We ran PET-OMat-S (machine-learned potential) on RbIBr2 (space group R-3m) and found that its lowest optical phonon at the zone centre (negative if imaginary) is 44.66 cm⁻¹.
We ran DFT (r2SCAN) on ordered Na2SnSe1.5S0.5Te (space group P1) and found that its lowest optical phonon at the zone centre (negative if imaginary) is 27.16 cm⁻¹, its mean electronic relative permittivity is 4.488 and its long-wavelength refractive index (mean over directions) is 2.118.
When ordered In0.5Ga0.5SeI (space group Cm) is calculated with PET-OMat-S+D3(BJ) (machine-learned potential), the lowest optical phonon at the zone centre (negative if imaginary) is 24.64 cm⁻¹.
We ran DFT (PBEsol) on ordered Ca3Mg0.5Cd1.5Al (space group I4mm) and found that its lowest optical phonon at the zone centre (negative if imaginary) is 40.62 cm⁻¹.
We ran DFT (PBEsol) on Ge3OsY (space group I4mm) and found that its lowest optical phonon at the zone centre (negative if imaginary) is 92.32 cm⁻¹.
We ran HISS on CdS2SeZn2 (space group C222) (+1.5% biaxial strain in the (001) plane, other dimensions held) and found that its lowest optical phonon at the zone centre (negative if imaginary) is 39.37 cm⁻¹.
When AuGaI4 (space group I-4) is calculated with DFT (PBEsol), the lowest optical phonon at the zone centre (negative if imaginary) is 21.71 cm⁻¹.
We ran DFT (PBEsol) on B4PSb3 (space group R3m) and found that its lowest optical phonon at the zone centre (negative if imaginary) is 76.49 cm⁻¹.